DFT results

[r2SCAN meta-GGA] BaSrGa4Te8 in C222: cell volume V = 978.7 Å³, number of atoms in the cell = 28